Calculated properties

At the r2SCAN level, Fe-Ni-Co-Zr metallic glass (30 at.% Ni, 28 at.% Co and 12 at.% Zr, balance Fe) (remark: a learned potential made the glass) shows a density of 8.191 g/cc, a mean coordination number (MCN) of 12.5, a bond length (mean) of 2.609 Å and a per-atom formation energy of -0.0414 eV atom⁻¹.
According to r2SCAN, AgP3 (space group I-42d, tetragonal) has a density of 4.28 g/cc, an E_hull (compound itself excluded from the hull) of 139 meV atom⁻¹ and a cohesion energy of 3.17 eV atom⁻¹. In the lab, AgP3 (phase not stated) shows a density of 3.881 g/cm³.
According to r2SCAN, ScHf2N (space group C2221, orthorhombic) has a density of 9.83 g/cc, an E_hull (compound itself excluded from the hull) of 108 meV atom⁻¹, a cohesion energy of 6.38 eV atom⁻¹ and a DOS at E_F of 0.70 per eV per atom.
According to PBEsol, SmTeF (space group P4/nmm, tetragonal) has a density of 7.726 g/cc, an average nearest-neighbor distance of 2.737 Å, an a-axis lattice constant of 4.097 Å, a lattice parameter c of 7.605 Å and a mean bond length between the Te site and its 13 nearest neighbours of 3.396 Å.
According to r2SCAN, SrNb2O5 (space group P2/m, monoclinic) (NSP calculation) has a density of 5.54 g/cc, a cohesion energy of 6.61 eV atom⁻¹ and a DOS at E_F of 0.137 per eV per atom.
According to r2SCAN, Cu3MoO6 (space group P-1, triclinic) has a density of 4.96 g/cc, an E_hull (compound itself excluded from the hull) of 33 meV atom⁻¹ and a cohesion energy of 4.70 eV atom⁻¹.
According to LDA, pyrite-type ZnSe2 (space group Pa-3, cubic) has a density of 6.31 g/cc and an E_hull (compound itself excluded from the hull) of 110 meV atom⁻¹.
At the r2SCAN level, YAlSe3 (space group Pnma, orthorhombic) shows a density of 5.47 g/cc, an E_hull (compound itself excluded from the hull) of 110 meV atom⁻¹ and a cohesion energy of 4.55 eV atom⁻¹.
According to r2SCAN, Y3PdAl3Ge2 (space group P-62m, hexagonal) has a density of 5.580 g/cc, an average nearest-neighbor distance of 2.759 Å, an a-axis lattice constant of 6.957 Å, a lattice parameter c of 4.256 Å and a mean bond length between the Y site and its 15 nearest neighbours of 3.265 Å.
According to r²SCAN+rVV10, amorphous lanthanum hafnium silicon oxide (La0.69Hf0.18Si0.13O1.655) (remark: a learned potential made the glass) has a density of 6.44 g/cc.
At the r²SCAN+rVV10 level, SiNF7 (space group R3m, rhombohedral) shows a density of 2.04 g/cc, an E_hull (compound itself excluded from the hull) of 28 meV atom⁻¹ and a cohesion energy of 3.84 eV atom⁻¹.
According to r2SCAN, ZnHfN (space group P3, trigonal) has a density of 10.91 g/cc, an E_hull (compound itself excluded from the hull) of 82 meV atom⁻¹, a cohesion energy of 5.40 eV atom⁻¹ and a DOS at E_F of 0.16 per eV per atom.
At the r²SCAN+rVV10 level, LiCaP3O9 (space group P-1) shows a density of 2.91 g/cc, an E_hull (compound itself excluded from the hull) of -3 meV atom⁻¹ and a cohesion energy of 5.54 eV atom⁻¹.
According to r²SCAN+rVV10, ZnI2 (space group P1, triclinic) has a density of 4.91 g/cc and a cohesion energy of 2.17 eV atom⁻¹. In the lab, ZnI2 (I41/acd) shows a cohesive energy of 1.91 eV per atom (heats of formation). In the lab, ZnI2 (phase not stated) shows a density of 4.74 g/cm³ (hexagonal).
According to r2SCAN, Ga3C (space group C2, monoclinic) has a density of 5.50 g/cc, an E_hull (compound itself excluded from the hull) of 30 meV atom⁻¹, a cohesion energy of 4.00 eV atom⁻¹ and a DOS at E_F of 0.14 per eV per atom.
According to r2SCAN, Mg4NiO5 (space group Fdd2) has a density of 4.14 g/cc and an E_hull (compound itself excluded from the hull) of 86 meV atom⁻¹.
At the r2SCAN level, Sc3B4O (space group R-3m, rhombohedral) shows a density of 3.93 g/cc, an E_hull (compound itself excluded from the hull) of 1 meV atom⁻¹, a cohesion energy of 6.47 eV atom⁻¹ and a DOS at E_F of 0.24 per eV per atom.
At the r²SCAN+U level, Mg6NiO8 (space group Fm-3m, cubic) shows a density of 3.82 g/cc and an E_hull (compound itself excluded from the hull) of -15 meV atom⁻¹.
According to r2SCAN, TiNb2Fe2Co2Zn (space group P-4m2, tetragonal) has a density of 8.11 g/cc, an E_hull (compound itself excluded from the hull) of 122 meV atom⁻¹, a cohesion energy of 4.82 eV atom⁻¹ and a DOS at E_F of 0.50 per eV per atom.
At the r2SCAN level, ThIr3Ga2 (space group P6/mmm) shows a density of 15.10 g/cc, a cohesion energy of 6.28 eV atom⁻¹ and a DOS at E_F of 0.341 per eV per atom.
According to r²SCAN+rVV10, a-Hf-La-Sc-O (cation ratio Hf:La:Sc = 82:9:9) (remark: a learned potential made the glass) has a density of 8.919 g/cc, an elastic modulus of 142.216 GPa, a cation coordination number (mean) of 6.554, a bond length (mean) of 2.149 Å and a per-atom formation energy of -3.759 eV atom⁻¹.
At the HSE06 level, Ba2HgTe2F2 (space group P-4m2) shows a density of 6.391 g/cc, an average nearest-neighbor distance of 2.753 Å, an a-axis lattice constant of 4.518 Å, a lattice parameter c of 9.781 Å and a mean bond length between the Hg site and its 4 nearest neighbours of 2.856 Å.
According to r2SCAN, MgSiF6 (space group Pn-3, cubic) has a density of 2.99 g/cc, an E_hull (compound itself excluded from the hull) of -57 meV atom⁻¹ and a cohesion energy of 5.06 eV atom⁻¹.
According to r2SCAN, Ru3Ir (space group Pmm2, orthorhombic) has a density of 14.98 g/cc, an average nearest-neighbor distance of 2.656 Å, an a-axis lattice constant of 2.716 Å, a lattice parameter b of 4.293 Å, a lattice parameter c of 4.709 Å and a mean bond length between the Ir site and its 12 nearest neighbours of 2.690 Å.